Computed values

We ran r²SCAN on Zr<sub>2</sub>NiAs<sub>2</sub> [P6<sub>3</sub>/mmc] and found that its ρ(300 K) for 8 nm × 8 nm wire from r2SCAN is 90.0 μΩ cm.